Simulation summary

* MoK3N3 in Cmcm: DFT (r2SCAN) elastic stiffness constant C44 35.5 GPa, elastic stiffness constant C55 23.2 GPa, elastic stiffness constant C66 17.9 GPa
* K3OI(110)/hexagonal MoTe2(0001) junction: r2SCAN+rVV10 with HSE06 band edges valence band offset of K3OI with respect to MoTe2 0.400 eV, conduction band offset of K3OI with respect to MoTe2 1.55 eV